[PBEsol+DMFT] niobium(IV) sulfide (NbS2) in R-3m: Sommerfeld parameter γ = 5.109 mJ/(mol K²); vs experimental value: NbS2 (phase not stated): Sommerfeld coefficient = 10.71 mJ/(mol K²)
[PBEsol+DMFT] RhCaCl6 in R-3: Sommerfeld parameter γ = 32.016 mJ/(mol K²)
[PBEsol+DMFT] Co2Ca2GeN in Immm: Sommerfeld parameter γ = 12.390 mJ/(mol K²)
[PBEsol+DMFT] Rh3Ca2P in R-3m: Sommerfeld parameter γ = 8.142 mJ/(mol K²)